First-principles data

formula & symmetry & functional & result \\
\hline
Ca3Al4O9 & Cmm2 & DFT-HSE06 & conventional cell volume 1206 Å³; number of atoms in the cell 96 \\
C$_6$H$_{16}$Al$_2$Cl$_4$N$_2$ & P-1 & HSE06+D3 & cell volume (30 atoms) 343.1 Å³ \\
silver lead oxide Ag$_2$PbO$_2$ & C2/c & DFT-r2SCAN & cell volume V (20 atoms) 353.4 Å³; volume per atom 17.67 Å³ \\
orthorhombic NiO8RuSr4 & Cmmm & r2SCAN+U & unit-cell volume 376.0 Å³; number of formula units Z 2 \\
calcium magnesium chloride CaMgCl$_4$ & P2/m & r2SCAN+rVV10 & conventional cell volume 148.9 Å³; number of formula units Z 1; volume per atom 24.82 Å³ \\
Cd$_3$S$_2$Te & P3m1 & PET-OMat-S (machine-learned potential) & cell volume V 176.0 Å³; number of atoms in the cell 6 \\
copper titanium telluride CuTiTe$_2$ & P3m1 & DFT-r2SCAN & unit cell volume 97.96 Å³; number of atoms in the cell 4 \\
Ac-Pd-Au compound Ac$_2$Pd$_5$Au & P4/mmm & DFT-r2SCAN & cell volume (8 atoms) 161.4 Å³ \\
cesium platinum selenide Cs$_2$Pt$_3$Se$_4$ & Fmmm & DFT-PBE & cell volume 1131 Å³; number of formula units Z 4; volume per atom 31.43 Å³ \\
O$_7$P$_2$Sn & P6$_3$/m & DFT-HSE06 & unit-cell volume 835.2 Å³; number of formula units Z 6 \\
Ga$_2$S$_2$Te & I4$_1$md & PET-OMat-S (machine-learned potential) & unit cell volume 540.3 Å³; number of formula units Z 4 \\
hafnium tantalum niobium carbide HfTa$_2$NbC$_4$ & P-1 & SevenNet-l3i5 (machine-learned potential) & volume of the unit cell 92.76 Å³; number of formula units Z 1 \\